Simulation summary

[GFN1-xTB (tight binding)] wurtzite BP [P63mc], +1.6% biaxial strain in the (11-20) plane: hole effective mass mh* harmonically averaged over directions = 0.292 mₑ, strain energy Es = 7.655 meV/atom, average of the two in-plane principal stresses (tension taken as positive) = 6.225 GPa